crystal	symmetry	functional	birefringence Δn calculated with HSE06	index of refraction calculated with HSE06
Sc₂TiO₅	Cmc2₁	HSE06, on the structure from r2SCAN, of the electrons alone, at long wavelengths	0.035	2.007